Simulation summary

We ran r2SCAN+rVV10 on AlBa2GdSe5 (space group P-1, #2) and found that its maximum spin moment within an atomic sphere is 6.98 μB.

When Rb2NpSe3 (space group C2/m) is calculated with r2SCAN+rVV10, the maximum spin moment within an atomic sphere is 3.08 μB.

We ran r²SCAN on ZrTi3Bi2 (space group C2/m) and found that its maximum spin moment within an atomic sphere is 1.02 μB.

When Cr3LiO8 (space group C2/m, #12) is calculated with r2SCAN+U, the maximum spin moment within an atomic sphere is 2.33 μB.

When CoIrV (space group P6_3/mmc, #194) is calculated with r²SCAN, the maximum spin moment within an atomic sphere is 1.27 μB.

When CaCoLa (space group P-3m1, #164) is calculated with r²SCAN, the maximum spin moment within an atomic sphere is 1.65 μB.

When Al7V8 (space group P4_2/mnm, #136) is calculated with r²SCAN, the maximum spin moment within an atomic sphere is 1.05 μB and the stabilization energy of the best altermagnetic state over the best competing magnetic state is -15 meV per magnetic atom.

We ran r²SCAN on Sc15YZr4 (space group P4/mmm, #123) and found that its maximum spin moment within an atomic sphere is 0.55 μB.